Hf4AlSi in I422, tetragonal was studied in DFT (r2SCAN), where its Hf 5d PDOS at EF (states/eV/Hf atom) equals 0.73, its Al 3p PDOS at EF (states/eV/Al atom) equals 0.32 and its Si 3p PDOS at EF (states/eV/Si atom) equals 0.13.
La6MgCo2 in Immm, orthorhombic was studied in DFT (r2SCAN), where its La 5d PDOS at EF (states/eV/La atom) equals 1.11, its La 4f PDOS at EF (states/eV/La atom) equals 0.11 and its Co 3d PDOS at EF (states/eV/Co atom) equals 0.65.
Within DFT (r2SCAN), LaMgCdGe2 in I-4m2, tetragonal is found to have a La 5d PDOS at EF (states/eV/La atom) of 0.79, a La 4f PDOS at EF (states/eV/La atom) of 0.14, a Cd 4d PDOS at EF (states/eV/Cd atom) of 0.018, a Ge 4s PDOS at EF (states/eV/Ge atom) of 0.053 and a Ge 4p PDOS at EF (states/eV/Ge atom) of 0.39.
Within DFT (r2SCAN), SrLa2In9 in P4/mmm is found to have a Sr 4d PDOS at EF (states/eV/Sr atom) of 0.56, a La 5d PDOS at EF (states/eV/La atom) of 0.67, a La 4f PDOS at EF (states/eV/La atom) of 0.14, an In 5s PDOS at EF (states/eV/In atom) of 0.10 and an In 5p PDOS at EF (states/eV/In atom) of 0.36.
PdTl2 in I4/mcm, tetragonal was studied in DFT (r2SCAN), where its Pd 4d PDOS at EF (states/eV/Pd atom) equals 0.25, its Tl 6s PDOS at EF (states/eV/Tl atom) equals 0.087 and its Tl 6p PDOS at EF (states/eV/Tl atom) equals 0.36.
VFeIr6 in P4/mmm, tetragonal was studied in DFT (r2SCAN), where its V 3d PDOS at EF (states/eV/V atom) equals 0.84, its Fe 3d PDOS at EF (states/eV/Fe atom) equals 0.67 and its Ir 5d PDOS at EF (states/eV/Ir atom) equals 0.77.
Within DFT (r2SCAN), Zr6PdIn2 in P-62m, hexagonal is found to have a Zr 4d PDOS at EF (states/eV/Zr atom) of 1.02, a Pd 4d PDOS at EF (states/eV/Pd atom) of 0.14, an In 5s PDOS at EF (states/eV/In atom) of 0.020 and an In 5p PDOS at EF (states/eV/In atom) of 0.30.
PtCu2Au3 in C2/m, monoclinic was studied in DFT (r2SCAN), where its Pt 5d PDOS at EF (states/eV/Pt atom) equals 0.34, its Cu 3d PDOS at EF (states/eV/Cu atom) equals 0.13 and its Au 5d PDOS at EF (states/eV/Au atom) equals 0.085.
Within DFT (r2SCAN), SrAuZnGe2 in I-4m2, tetragonal is found to have a Sr 4d PDOS at EF (states/eV/Sr atom) of 0.24, an Au 5d PDOS at EF (states/eV/Au atom) of 0.091, a Zn 3d PDOS at EF (states/eV/Zn atom) of 0.009, a Ge 4s PDOS at EF (states/eV/Ge atom) of 0.029 and a Ge 4p PDOS at EF (states/eV/Ge atom) of 0.29.
ScGaAl in P6_3/mmc, hexagonal was studied in DFT (r2SCAN), where its Sc 3d PDOS at EF (states/eV/Sc atom) equals 0.66, its Ga 4s PDOS at EF (states/eV/Ga atom) equals 0.021, its Ga 4p PDOS at EF (states/eV/Ga atom) equals 0.14 and its Al 3p PDOS at EF (states/eV/Al atom) equals 0.20.
ScNiSi3 in Cmmm, orthorhombic was studied in DFT (r2SCAN), where its Sc 3d PDOS at EF (states/eV/Sc atom) equals 0.51, its Ni 3d PDOS at EF (states/eV/Ni atom) equals 0.19 and its Si 3p PDOS at EF (states/eV/Si atom) equals 0.13.
KTl2RuBr8 in P2/m, monoclinic was studied in r²SCAN+rVV10, where its Tl 6s PDOS at EF (states/eV/Tl atom) equals 0.97, its Tl 6p PDOS at EF (states/eV/Tl atom) equals 0.013, its Ru 4d PDOS at EF (states/eV/Ru atom) equals 1.15 and its Br 4p PDOS at EF (states/eV/Br atom) equals 0.46.
tantalum triselenide in P2_1/m, monoclinic was studied in r²SCAN+rVV10, where its Ta 5d PDOS at EF (states/eV/Ta atom) equals 0.41 and its Se 4p PDOS at EF (states/eV/Se atom) equals 0.15.
Within DFT (r2SCAN), BaRhSn5 in P4/mmm, tetragonal is found to have a Ba 5d PDOS at EF (states/eV/Ba atom) of 0.14, a Rh 4d PDOS at EF (states/eV/Rh atom) of 0.33, a Sn 5s PDOS at EF (states/eV/Sn atom) of 0.044 and a Sn 5p PDOS at EF (states/eV/Sn atom) of 0.23.
LiNb2B6 in P6/mmm, hexagonal was studied in DFT (r2SCAN), where its Nb 4d PDOS at EF (states/eV/Nb atom) equals 0.57 and its B 2p PDOS at EF (states/eV/B atom) equals 0.12.
Within DFT (r2SCAN), La6RhPt5 in C2/m, monoclinic is found to have a La 5d PDOS at EF (states/eV/La atom) of 0.54, a La 4f PDOS at EF (states/eV/La atom) of 0.068, a Rh 4d PDOS at EF (states/eV/Rh atom) of 0.098 and a Pt 5d PDOS at EF (states/eV/Pt atom) of 0.051.